MnFeCo in No. 63 was studied in r2SCAN meta-GGA, where its magnetic moment equals 8.0 μB/formula unit. Within r2SCAN meta-GGA, Sr2Co2ScN3 in Cmcm (remark: the magnetic order is undecided) is found to have a net magnetic moment of 0.00 μB per formula unit.